compound	symmetry	functional	remark	result
Bi3CoO7	Ama2	r2SCAN+U	without LO-TO splitting	highest zone-center phonon frequency 606 cm⁻¹
AlVSeS$_3$	P1	r2SCAN+rVV10	-	formation energy -1.01 eV per atom